crystal & symmetry & system & method & result \\
\hline
CdSb2F8 & C2/m & - & r2SCAN+rVV10 shifted to the HSE06 gap & direct optical absorption onset E$_{onset}$ at 1 μm⁻¹ 5.53 eV; theoretical excess of the optical onset over the energy gap 0.08 eV; direct optical absorption onset E$_{onset}$ at 10 μm⁻¹ 5.98 eV; α$_{direct}$ at λ = 589 nm 0.00 per μm; theoretical maximum power conversion efficiency of a 0.5 μm thick solar cell from direct absorption 0.0 % \\
Ta2Nb4PtAl & Pmmm & - & r2SCAN meta-GGA & E$_{form}$ -0.35 eV per atom \\
BaAgSeF & P4/nmm & - & r2SCAN meta-GGA & average LO phonon energy 25 meV \\
SrMgBi & I4/mmm & - & PET-OMat-S (machine-learned potential) & VRH shear modulus G 18.18 GPa; Young's modulus (Voigt–Reuss–Hill average) 46.02 GPa; elastic stiffness c11 55.11 GPa; elastic stiffness c12 34.01 GPa; elastic stiffness c13 14.54 GPa; elastic stiffness c33 60.02 GPa \\
CaLaTe2 & R-3m & - & r2SCAN+rVV10 & color coordinate L* 44; CIELAB a* 5; CIE b* -16; C* 16 \\
BiMn$_{2}$InO$_{6}$ & R3 & - & r2SCAN+U & elastic stiffness C15 -5.6 GPa \\
NbRu$_{4}$Zn$_{2}$Ge & P4/mmm & - & optB88-vdW & density of electronic states g(E) within roughly 0.2 eV on either side of the Fermi level 0.809 states/eV per atom \\
MnBr$_{4}$ & C2/c & - & r2SCAN+U+rVV10 & volume per atom 27.4 Å³/atom \\
PbSe3 & P21/m & electrons & HSE06+SOC & highest power factor normalised by the relaxation time at room temperature with a Seebeck coefficient of magnitude no less than 100 microvolts per K 5.4 ×10¹⁰ W/(m K² s) \\
ScZrBi & I4/mmm & - & r2SCAN+SOC & density of electronic states g(E) within roughly 0.2 eV on either side of the Fermi level 1.004 states/eV per atom \\
BaSrNH & Cm & +1% isotropic strain within the (010) plane & PET-MAD-S 1.6+D3(BJ) (machine-learned potential) & volume per atom 21.2 Å³/atom \\
BaCaCuBiO5 & P4mm & - & r2SCAN meta-GGA & largest local magnetic moment (spin contribution) 0.000 μB \\
AlZrSbO$_{6}$ & P4$_{2}$nm & (111) slab, O-terminated, with Sb beneath, from the bulk band edges & HSE06 hybrid DFT & VBM depth below vacuum 7.69 eV \\
2H-AgGaO$_{2}$ & P6$_{3}$/mmc & - & GGA-PBEsol & maximum zone-centre vibrational frequency of the computational cell 684.4 1/cm \\
Cs4TlCl5 & I4 & - & HSE06 hybrid DFT & theoretical band-gap energy 5.23 eV \\
NbMoAs4 & Cm & - & r2SCAN meta-GGA & volume per atom 17.6 Å³/atom \\
K$_{3}$PuCl$_{6}$ & R$\bar{3}$ & - & r2SCAN+U & volume per atom 35.1 Å³/atom \\
Ca$_{2}$Ge$_{3}$O$_{8}$ & C2/m & - & r2SCAN meta-GGA & maximum phonon wavenumber 748 1/cm; maximum longitudinal phonon frequency at the Gamma point 748 1/cm; mean vibrational frequency 398 1/cm; Debye temperature θ$_{D}$ from the average phonon frequency 763 K; largest gap in the vibrational density of states (VDOS) 0 1/cm; vibrational zero-point energy 73.9 meV/atom \\
RbTlPaBr6 & P-31c & - & r2SCAN+rVV10 & electric field gradient V$_{zz}$ at Br 9.02 ×10²¹ V/m²; η of the EFG at Br 0.53; size of the Br NMR quadrupolar coupling C$_{Q}$ 67.3 MHz; highest-frequency Br NQR line 35.2 MHz \\
Cu$_{2}$CrSiSe$_{4}$ & Pmn2$_{1}$ & - & PBEsol+DMFT & largest persistent d-electron local moment in the paramagnet 4.365 μB; maximum instantaneous local moment of a d shell 4.444 μB \\
Nb2V3Si4 & P21/c & - & r2SCAN meta-GGA & volume per atom 13.9 Å³/atom \\
IrNi8 & I4/mmm & - & r2SCAN meta-GGA & E$_{form}$ 0.01 eV per atom \\
PdS2Br6 & P-1 & - & r2SCAN+D3(BJ) & volume per atom 28.7 Å³/atom \\
Al$_{3}$PAs$_{2}$ & P3m1 & - & GFN1-xTB (tight binding) & lowest ω$_{opt}$(Γ) (< 0 if imaginary) 45.70 1/cm \\